Compound; Space group; Case; Method; τ_ideal on (001) along [100] [GPa]; γ at τ_max [%]
NbB; I4_1/amd, no. 141; plane: (0 0 1), along: 1 0 0; r2SCAN; 35.1; 25
Sc2TaOs5B2; P4/mbm; plane: (0 0 1), along: 1 0 0; r2SCAN; 21.2; 18